Formula & Space group & System & Functional & Result \\
\hline
RhPdAuBi & F-43m & - & r2SCAN meta-GGA & real part of the dielectric function at 633 nm -2.9; imaginary permittivity ε″ at 633 nm 19 \\
Ni0.75Fe0.25TiO3 & R-3 & random alloy & r2SCAN+U & ΔH$_f$ -2.5 eV per atom \\